{"formula": "Ni3GaC", "sg": "Pm-3m", "xc": "AM05", "volume of the unit cell [Å³]": 51.84, "number of formula units Z": 1, "volume per atom [Å³]": 10.37}
{"formula": "Pd2P", "sg": "Fm-3m", "xc": "r2SCAN+D3(BJ)-ATM", "volume of the unit cell (Z = 4) [Å³]": 182.3}
{"formula": "ThS (thorium monosulphide)", "sg": "Fm-3m, cubic", "xc": "r2SCAN+D4", "volume of the unit cell [Å³]": 185.8, "number of atoms in the cell": 8, "volume per atom [Å³]": 23.22}
{"formula": "Ca2VO4Br", "sg": "Pbcm", "xc": "r²SCAN", "volume of the unit cell (32 atoms) [Å³]": 503.4}